Computed values

compound & space group & case & functional & remark & highest Γ-point phonon frequency [1/cm] \\
\hline
Mg$_{2}$Ga$_{2}$Se$_{5}$ & #164 & - & r2SCAN+rVV10 & without LO-TO splitting & 338 \\
BaZnSnS4 & Fdd2 & - & r2SCAN+rVV10 & without LO-TO splitting & 388 \\
Tl3BiCl6 & P42/m & - & r2SCAN+rVV10 & has imaginary modes; without LO-TO splitting & 265 \\
Cd3SbBr2Cl & Pm & - & DFT-r2SCAN & without LO-TO splitting & 235 \\
Ca2Co3O8 & P-1 & - & r2SCAN+U & without LO-TO splitting & 688 \\
CaAg$_{2}$SnSe$_{4}$ & #82 & - & DFT-r2SCAN & without LO-TO splitting & 225 \\
AgCuGa$_{2}$S$_{2}$Te$_{2}$ & #5 & - & DFT-PBEsol & without LO-TO splitting & 309 \\
TaNiSi$_{2}$ & #63 & - & DFT-PBEsol & doubtful: it relaxed to a cell whose proportions differ from the given one's by over 8%; without LO-TO splitting & 526 \\
RbSnScF$_{6}$ & #1 & - & DFT-PBEsol & without LO-TO splitting & 562 \\
C$_{3}$H$_{6}$NSb & #15 & at 1 GPa & rVV10 & without LO-TO splitting & 3102 \\
HfNi4S4 & I-42m & - & SevenNet-l3i5 (machine-learned potential) & without LO-TO splitting & 391 \\
LaAg2Si2 & I4/mmm & - & DFT-r2SCAN & without LO-TO splitting & 430 \\